DFT results

With r²SCAN+rVV10 with HSE06 band edges, we obtain for TiSi$_2$ (021) [Cmcm] on a pyrochlore-type La$_2$Zr$_2$O$_7$ (110) substrate (remark: this method failed a lab check: a barrier's change between two metals on one substrate) a Schottky barrier height for electrons of 1.68 eV and a Schottky barrier height for holes of 3.86 eV.
Calculations on Ti$_5$Si$_3$/O-terminated diamond (111) with r²SCAN with HSE06 band edges (remark: this method failed its lab check) yield a Schottky barrier height for electrons of 3.15 eV and a Schottky barrier height for holes of 2.15 eV.
Calculations on face-centered cubic Rh (100) on a rhombohedral Ba$_2$NF (10-14) substrate with r²SCAN+rVV10 with HSE06 band edges (remark: this method failed a lab check: a barrier's change between two metals on one substrate) yield a Schottky barrier height for electrons of 0.55 eV and a Schottky barrier height for holes of 1.29 eV.
Calculations on cubic ZrC (100) on a monoclinic HfSe$_3$ (001) substrate with r²SCAN+rVV10 with HSE06 band edges (remark: this method failed a lab check: a barrier's change between two metals on one substrate) yield a Schottky barrier height for electrons of 0.465 eV and a Schottky barrier height for holes of 0.362 eV.
Calculations on tetragonal Cr$_5$B$_3$ (112) on a hexagonal Li$_3$As (10-10) substrate, coincidence cell 2 with r²SCAN+rVV10 with HSE06 band edges (remark: this method failed a lab check: a barrier's change between two metals on one substrate) yield a Schottky barrier height for electrons of 0.0703 eV and a Schottky barrier height for holes of 1.01 eV.
Calculations on hexagonal MgB$_2$ (10-10) on a cubic BAs (110) substrate with r²SCAN+rVV10 with HSE06 band edges (remark: this method failed a lab check: a barrier's change between two metals on one substrate) yield a Schottky barrier height for electrons of 1.35 eV and a Schottky barrier height for holes of 0.40 eV.
With r²SCAN with HSE06 band edges, we obtain for Y on CdZnTe2(001) (remark: this method failed a lab check: a barrier's change between two contacts on one III–V crystal; this method failed a lab check: a barrier's change between two nitrides or other such compounds on Si or Ge) a Schottky barrier height for electrons of -0.01 eV and a Schottky barrier height for holes of 1.49 eV.
Calculations on PdGa5 on GaN(0001) with r²SCAN with HSE06 band edges (remark: this method failed its lab check) yield a Schottky barrier height for electrons of 0.93 eV and a Schottky barrier height for holes of 2.22 eV.
With r²SCAN+rVV10 with HSE06 band edges, we obtain for cubic MgAu (110) on a rhombohedral InF$_3$ (01-12) substrate, coincidence cell 2 (remark: this method failed a lab check: a barrier's change between two metals on one substrate) a Schottky barrier height for electrons of 0.126 eV and a Schottky barrier height for holes of 6.31 eV.
Calculations on ScGa$_3$/InGaAs$_2$ (110) with r²SCAN with HSE06 band edges (remark: this method failed its lab check) yield a Schottky barrier height for electrons of -0.19 eV and a Schottky barrier height for holes of 0.71 eV.
With r²SCAN+rVV10 with HSE06 band edges, we obtain for Pbam Ru5Si3(010) on Fddd Sc2Se3(001) (remark: this method failed a lab check: a barrier's change between two metals on one substrate) a Schottky barrier height for electrons of 0.39 eV and a Schottky barrier height for holes of 0.86 eV.
Calculations on amorphous Y2O3 on InGaP2 with r²SCAN with hybrid band edges (remark: a learned potential made the glass; this method failed its lab check) yield a conduction band offset (Y$_2$O$_3$ minus InGaP$_2$) of 1.653 eV and a valence band offset (barrier for holes from InGaP$_2$ into Y$_2$O$_3$) of 2.069 eV.
Calculations on cubic V$_3$Si (110) on a hexagonal CdS (11-20) substrate with r²SCAN+rVV10 with HSE06 band edges (remark: this method failed a lab check: a barrier's change between two metals on one substrate) yield a Schottky barrier height for electrons of -0.0432 eV and a Schottky barrier height for holes of 2.23 eV.
Calculations on NiGe/Ge (001) with r²SCAN with HSE06 band edges yield a Schottky barrier height for electrons of 0.623 eV and a Schottky barrier height for holes of 0.0299 eV. Measurements on NiGe on Ge find a Schottky barrier for electrons of 0.56 eV (n-type Ge, low-temperature diode measurements, Arrhenius thermionic emission) and a Schottky barrier for holes of 0.1 eV (film, 298 K, no sulfur segregation, approximate, I-V thermionic emission).
With r²SCAN+rVV10 with HSE06 band edges, we obtain for monoclinic MoTe$_2$ (001) on a cubic AlP (110) substrate (remark: this method failed a lab check: a barrier's change between two metals on one substrate) a Schottky barrier height for electrons of 0.63 eV and a Schottky barrier height for holes of 1.63 eV.
With r²SCAN+rVV10 with HSE06 band edges, we obtain for tetragonal Sn (100) on an orthorhombic Ag$_2$SO$_4$ (011) substrate (remark: this method failed a lab check: a barrier's change between two metals on one substrate) a Schottky barrier height for electrons of 1.42 eV and a Schottky barrier height for holes of 1.75 eV.
Calculations on face-centered cubic Au (111) on a rhombohedral Al$_2$O$_3$ (01-12) substrate with r²SCAN+rVV10 with HSE06 band edges (remark: this method failed a lab check: a barrier's change between two metals on one substrate) yield a Schottky barrier height for electrons of 4.44 eV and a Schottky barrier height for holes of 3.75 eV. Experiment gives Au on Al2O3 (amorphous) a Schottky barrier for electrons of 4.1 eV (ALD film on (100) Si, not crystallized, internal photoemission).
With r²SCAN with hybrid band edges, we obtain for amorphous Ta0.5Ti0.5O1.64N0.41 on GaN (remark: a learned potential made the glass; this method failed a lab check: barrier for electrons) a conduction band offset (Ta$_{0.5}$Ti$_{0.5}$O$_{1.64}$N$_{0.41}$ minus GaN) of 0.455 eV.
Calculations on an Al (001)/Ga$_2$O$_3$ (010) (β-gallia type) stack with r²SCAN+rVV10 with HSE06 band edges yield a Schottky barrier height for electrons of 0.25 eV.
Calculations on P6/mmm LaGa2(0001) on Pna21 MgSiN2(010) with r²SCAN+rVV10 with HSE06 band edges (remark: this method failed a lab check: a barrier's change between two metals on one substrate) yield a Schottky barrier height for electrons of 2.89 eV and a Schottky barrier height for holes of 2.70 eV.
With r²SCAN+rVV10 with HSE06 band edges, we obtain for trigonal PtSe$_2$ (0001) on an enargite-type Cu$_3$PSe$_4$ (010) substrate (remark: this method failed a lab check: a barrier's change between two metals on one substrate) a Schottky barrier height for electrons of 0.581 eV and a Schottky barrier height for holes of 0.491 eV.
With r²SCAN+rVV10 with HSE06 band edges, we obtain for P42/mnm MoO2(100) on Cmcm Sr2Ta2O7(010) (remark: this method failed a lab check: a barrier's change between two metals on one substrate) a Schottky barrier height for electrons of 3.46 eV and a Schottky barrier height for holes of 0.893 eV.
Calculations on β-DyH$_2$ (111) on a trigonal CaO$_2$H$_2$ (0001) substrate with r²SCAN+rVV10 with HSE06 band edges (remark: this method failed a lab check: a barrier's change between two metals on one substrate; 4f levels left out) yield a Schottky barrier height for electrons of 0.827 eV and a Schottky barrier height for holes of 5.32 eV.
Calculations on Nb4N5 on Ga2AsSb(001) with r²SCAN with HSE06 band edges (remark: this method failed its lab check) yield a Schottky barrier height for electrons of 0.19 eV and a Schottky barrier height for holes of 0.22 eV.
With r²SCAN+rVV10 with HSE06 band edges, we obtain for hexagonal Pm (0001) on an orthorhombic CaBr$_2$ (110) substrate (remark: this method failed a lab check: a barrier's change between two metals on one substrate; 4f levels left out) a Schottky barrier height for electrons of 1.58 eV and a Schottky barrier height for holes of 4.30 eV.
Calculations on PdZn on AlN(0001) with r²SCAN with HSE06 band edges (remark: this method failed its lab check) yield a Schottky barrier height for electrons of 2.80 eV and a Schottky barrier height for holes of 2.81 eV.
With r²SCAN+rVV10 with HSE06 band edges, we obtain for fcc Cu (110) on a rhombohedral LaCuO$_2$ (01-12) substrate (remark: this method failed a lab check: a barrier's change between two metals on one substrate) a Schottky barrier height for electrons of 1.65 eV and a Schottky barrier height for holes of 2.17 eV.
With r²SCAN+rVV10 with HSE06 band edges, we obtain for cubic LaS (100) on a rhombohedral CuGaO$_2$ (01-12) substrate (remark: this method failed a lab check: a barrier's change between two metals on one substrate) a Schottky barrier height for electrons of 0.81 eV and a Schottky barrier height for holes of 1.63 eV.
With r²SCAN with HSE06 band edges, we obtain for Pd$_2$B/GaAs (110) (remark: this method failed its lab check) a Schottky barrier height for electrons of 0.67 eV and a Schottky barrier height for holes of 0.56 eV.
Calculations on Au$_3$Cu/4H-SiC (0001) with r²SCAN with HSE06 band edges (remark: this method failed its lab check) yield a Schottky barrier height for electrons of 1.58 eV and a Schottky barrier height for holes of 1.56 eV.
With r²SCAN+rVV10 with HSE06 band edges, we obtain for tetragonal Ta$_3$B$_2$ (110) on a t-HfO$_2$ (100) substrate (remark: this method failed a lab check: a barrier's change between two metals on one substrate) a Schottky barrier height for electrons of 1.93 eV and a Schottky barrier height for holes of 4.38 eV.
With HSE06 hybrid DFT, we obtain for H interstitial at the NiSi/Si interface with NiSi(001) ∥ Si(001) (1.12×10¹⁴ per cm²) (remark: an idealized interface; the same calculation in r2SCAN failed its lab check) a Schottky barrier height for electrons, φ$_{Bn}$ of 0.89 eV and a p-type SBH of 0.26 eV.